- LuMgNi2B8 (Amm2, orthorhombic): PET-OMat, quasi-harmonic to first order, on a structure that the potential relaxed and DFT didn't linear thermal expansion coefficient αc at room temperature calculated with a machine learning interatomic potential 6.3 ppm/°C
- Ir3Zn2Ge (P-3m1, trigonal): a learned potential, quasi-harmonic to first order, on a structure that the potential relaxed and DFT didn't linear thermal expansion coefficient αc at room temperature calculated with a machine learning interatomic potential 9.6 ppm/°C
- Zr3Ti2Ir3N (P6_3/mcm, hexagonal): a learned potential, quasi-harmonic to first order, on a structure that the potential relaxed and DFT didn't linear thermal expansion coefficient αc at room temperature calculated with a machine learning interatomic potential 8.6 ppm/°C
- LuIrBC (P4/nmm, tetragonal): a learned potential, quasi-harmonic to first order, on a structure that the potential relaxed and DFT didn't linear thermal expansion coefficient αc at room temperature calculated with a machine learning interatomic potential 4.2 ppm/°C
- Y4MgCo6Ge6 (Im-3m, cubic): PET-OMAD, quasi-harmonic to first order, on a structure that the potential relaxed and DFT didn't linear thermal expansion coefficient αc at room temperature calculated with a machine learning interatomic potential 10.8 ppm/°C
- La3MgO (Pm-3m, cubic): PET-OMat, quasi-harmonic to first order, on a structure that the potential relaxed and DFT didn't linear thermal expansion coefficient αc at room temperature calculated with a machine learning interatomic potential 12.2 ppm/°C
- Zr5CoBi3 (P6_3/mcm, hexagonal): a learned potential, quasi-harmonic to first order, on a structure that the potential relaxed and DFT didn't linear thermal expansion coefficient αc at room temperature calculated with a machine learning interatomic potential 13.2 ppm/°C
- YMg (Pm-3m, cubic): PET-OMAD, quasi-harmonic to first order, on a structure that the potential relaxed and DFT didn't linear thermal expansion coefficient αc at room temperature calculated with a machine learning interatomic potential 15.9 ppm/°C